Calculated properties

- BaZn(CO3)2 (I-42d): DFT (r2SCAN) computed least direct gap 4.83 eV
- Co2HfSi (cobalt hafnium silicide) (Fm-3m), double counting: fixed, kelvin: 600: PBEsol+DMFT at 600 K with a fixed double counting, paramagnetic paramagnet's gap by DMFT 0.0 eV, mass enhancement by DMFT 1.9, electronic heat capacity coefficient γ by DMFT, per formula unit 21.3 mJ/(mol K²), paramagnet's largest lasting local moment along one axis by DMFT 0.5 μB, largest instantaneous local moment along one axis by DMFT 1.43 μB
- U3Fe3Sb4 (I-43d): DFT (r2SCAN) density 10.51 g/cm³, energy above competing phases 137 meV/atom, cohesive energy 4.38 eV/atom, states at Fermi level 0.92 per eV per atom
- GdPd3B (Pm-3m): DFT (r2SCAN) (remark: the magnetic order is undecided) largest atomic moment 7.04 μB, magnetisation 0.00 T, size of the spin polarisation at Fermi level 0.0 %, lead of parallel spins over the best other order -2 meV per magnetic atom
- RuPrBN (P4/nmm): DFT (r2SCAN) (remark: 4f moments left out) net magnetic moment 0.00 μB per atom
- W-Ni compound W3Ni (Pm-3m): EAM (force field) volume 15.9 Å³ per atom
- AuIn2Sb2 (gold indium antimonide) (Aea2): RPBE computed band gap 0.00 eV
- Nb4CoP (P4/mcc): DFT (r2SCAN) computed band gap 0.00 eV
- HfNbB2 (hafnium niobium boride) (R-3m), cell parameters taken from HfNbC2: DFT (r2SCAN) lowest optical phonon at the zone centre (negative if imaginary) 214.4 cm⁻¹
- Cs2PaF7 (cesium protactinium fluoride) (Pmmn): r²SCAN+rVV10 density 4.80 g/cm³, energy above competing phases 53 meV/atom
- CsSn2I5 (cesium tin iodide) (I4/mcm): r²SCAN+rVV10 holes' distance to the next band at their edge 0.18 eV, electrons' least distance to the next band, among the states near their edge 0.74 eV, holes' least distance to the next band, among the states near their edge 0.00 eV
- K2TlInTe4 (potassium thallium indium telluride) (I-42m): r²SCAN with spin-orbit coupling valley splitting of the valence edge in r2SCAN 0.000 meV
- Cu2TcO3 (copper technetium oxide) (C2/m): r²SCAN+rVV10 density 6.36 g/cm³, cohesive energy 4.91 eV/atom
- NaCu3S3 (P-6m2): DFT-PBEsol density 4.43 g/cm³, states at Fermi level 0.65 per eV per atom
- LuAg2ScO4 (P2/m): DFT (r2SCAN) volume 14.7 Å³ per atom
- Hf-Au-Al compound HfAu2Al (Fm-3m): DFT-PBEsol (remark: doubtful) mean Grüneisen parameter at 300 K 2.359
- Lu-Co compound LuCo5 (P6/mmm), double counting: fixed, kelvin: 600: PBEsol+DMFT at 600 K with a fixed double counting magnetic ions' share of the states at the poorer edge of the gap by DMFT, taken as 0 if there is no gap or a wide band sets it 0.0 %
- Ca-Hg compound CaHg2 (Fd-3m): DFT-PBE net magnetic moment 0.00 μB per atom
- ordered In0.25Ga0.5Al0.25As (I-42m): DFT-PBEsol volume 24.0 Å³ per atom
- PtTe4 (platinum telluride) (C2/m): r²SCAN+D4 density 7.51 g/cm³, energy above competing phases 148 meV/atom, states at Fermi level 0.39 per eV per atom
- Nb-Mo-Al compound Nb2MoAl (P42/mmc): DFT (r2SCAN) formation energy -0.24 eV per atom
- TaTi3C4 (tantalum titanium carbide) (Pm-3m): DFT-PBEsol (remark: doubtful) energy of mixing from TaC and TiC in the Fm-3m structure -55.04 meV/atom
- ordered Zr0.5Ti0.5Ge (Cmcm): DFT (r2SCAN) volume 18.4 Å³ per atom
- ZrNbC2 (zirconium niobium carbide) (P4/mmm), 1/1 SL: DFT-PBEsol resistivity from phonons at 300 K (in the basal plane) 23.32 μΩ cm, resistivity from phonons at 300 K (along c) 16.43 μΩ cm, electron-phonon coupling constant λ 0.632, electrons' mean free path at 300 K 5.506 nm [measured: Zr0.5Nb0.5C (alloy, Fm-3m): resistivity = 68 μΩ cm (before irradiation)]
- ordered In0.5Ga0.5S (P-6m2), +1.5% [0001] uniaxial strain: SevenNet-l3i5+D3(BJ) (machine-learned potential) energy relative to the unstrained cell 0.715 meV/atom, uniaxial stress, positive in tension 0.600 GPa
- BaNi2Ge2 (barium nickel germanide) (Pnma): DFT (r2SCAN) density 6.48 g/cm³, energy above competing phases -32 meV/atom, cohesive energy 4.35 eV/atom, states at Fermi level 0.34 per eV per atom
- rubidium silver bismuth chloride (Rb2AgBiCl6) (Fm-3m): HSE06@PBE computed band gap 2.82 eV
- TiVAs (titanium vanadium arsenide) (I4/mmm), temperature: 300: PET-MAD, anharmonic (SCPH), static frequency at 300 K, on a structure that the potential relaxed and DFT didn't static frequency of the lowest optical mode at Γ at 300 K by SCPH in a learned potential 128 cm⁻¹
- KCoO2 (potassium cobalt oxide) (I-42d): r²SCAN+U net magnetic moment 0.00 μB per atom
- cubic Laves phase Pt2Y: DFT-PBE density of states within about 0.2 eV of the Fermi level 0.547 states/eV per atom
- SrMnP2O8 (P-3): r²SCAN+U volume 11.8 Å³ per atom
- TaSSe (P3m1), cell parameters taken from HfSSe: optB88-vdW (remark: without LO-TO splitting) highest zone-center phonon frequency 300 cm⁻¹